Computed values

[r²SCAN0] W4TeS7 in R3m, rhombohedral: calculated Eg = 2.4 eV
[r2SCAN meta-GGA] MoTi2Si2 in P4/mbm, tetragonal: calculated Eg = 0.0 eV